Compound	Symmetry	Case	Method	Result
β-Si₃N₄	-	P incorporated on the N sublattice (PN), Wyckoff site 6h, x = 0.33, y = 0.3, z = 0.25	DD-RSH-CAM	(0/1+) defect level above the top of the valence band 1.54 eV; (0/1+) defect level below the bottom of the conduction band 5.37 eV; (2-/0) defect level above the top of the valence band 5.82 eV; (2-/0) defect level below the bottom of the conduction band 1.10 eV
clinopyroxene MgGeO₃	C2/c, #15	Al incorporated on the Ge sublattice (AlGe)	r²SCAN with HSE06 band edges	(1-/0) defect level above the top of the valence band 1.38 eV; (1-/0) defect level below the bottom of the conduction band 3.21 eV